Simulation summary

DFT (r2SCAN) predicts that Mn3Pt [#115] has a Mn 3d contribution to N(E_F) in states per eV per Mn atom of 0.52 and a Pt 5d contribution to N(E_F) in states per eV per Pt atom of 0.15.
DFT (r2SCAN) predicts that Ba3Ag2Zn4 [#12] has a Ba 5d contribution to N(E_F) in states per eV per Ba atom of 0.90, an Ag 4d contribution to N(E_F) in states per eV per Ag atom of 0.025 and a Zn 3d contribution to N(E_F) in states per eV per Zn atom of 0.004.
DFT (r2SCAN) predicts that HfPd2Cu [Pmmn] has a Hf 5d contribution to N(E_F) in states per eV per Hf atom of 0.73, a Pd 4d contribution to N(E_F) in states per eV per Pd atom of 0.13 and a Cu 3d contribution to N(E_F) in states per eV per Cu atom of 0.088.
DFT (r2SCAN) predicts that Ca4Rh4Si3 [#15] has a Ca 3d contribution to N(E_F) in states per eV per Ca atom of 0.25, a Rh 4d contribution to N(E_F) in states per eV per Rh atom of 0.48 and a Si 3p contribution to N(E_F) in states per eV per Si atom of 0.56.
r2SCAN+rVV10 gives La8P3OSe4 [#166] a La 5d contribution to N(E_F) in states per eV per La atom of 0.57, a La 4f contribution to N(E_F) in states per eV per La atom of 0.10, a P 3p contribution to N(E_F) in states per eV per P atom of 0.059, an O 2p contribution to N(E_F) in states per eV per O atom of 0.033 and a Se 4p contribution to N(E_F) in states per eV per Se atom of 0.060.
DFT (r2SCAN) gives ZrPd6In5 [Immm] a Zr 4d contribution to N(E_F) in states per eV per Zr atom of 0.83, a Pd 4d contribution to N(E_F) in states per eV per Pd atom of 0.18, an In 5s contribution to N(E_F) in states per eV per In atom of 0.085 and an In 5p contribution to N(E_F) in states per eV per In atom of 0.27.
DFT (r2SCAN) predicts that YNi3ZnAl [P2/m] has an Y 4d contribution to N(E_F) in states per eV per Y atom of 0.71, a Ni 3d contribution to N(E_F) in states per eV per Ni atom of 0.52, a Zn 3d contribution to N(E_F) in states per eV per Zn atom of 0.019 and an Al 3p contribution to N(E_F) in states per eV per Al atom of 0.46.
DFT (r2SCAN) gives CaAu3Al3 [#11] a Ca 3d contribution to N(E_F) in states per eV per Ca atom of 0.44, an Au 5d contribution to N(E_F) in states per eV per Au atom of 0.076 and an Al 3p contribution to N(E_F) in states per eV per Al atom of 0.32.
r2SCAN+U predicts that NiCo2RhO6 [R3] has a Ni 3d contribution to N(E_F) in states per eV per Ni atom of 0.094, a Co 3d contribution to N(E_F) in states per eV per Co atom of 0.20, a Rh 4d contribution to N(E_F) in states per eV per Rh atom of 1.24 and an O 2p contribution to N(E_F) in states per eV per O atom of 0.23.
DFT (r2SCAN) predicts that SrNi2AsP [I4mm] has a Sr 4d contribution to N(E_F) in states per eV per Sr atom of 0.38, a Ni 3d contribution to N(E_F) in states per eV per Ni atom of 0.73, an As 4s contribution to N(E_F) in states per eV per As atom of 0.033, an As 4p contribution to N(E_F) in states per eV per As atom of 0.50 and a P 3p contribution to N(E_F) in states per eV per P atom of 0.49.
r2SCAN+rVV10 gives La4BiAs2P [P2/m] a P 3p contribution to N(E_F) in states per eV per P atom of 0.023.
r2SCAN+rVV10 predicts that Mg2InBi [P21/m] has an In 5s contribution to N(E_F) in states per eV per In atom of 0.090, an In 5p contribution to N(E_F) in states per eV per In atom of 0.35, a Bi 6s contribution to N(E_F) in states per eV per Bi atom of 0.026 and a Bi 6p contribution to N(E_F) in states per eV per Bi atom of 0.34.